When KNa$_3$Pd$_{10}$P$_{20}$ in #2 is calculated with DFT-HSE06, the calculated min. direct gap is 1.34 eV.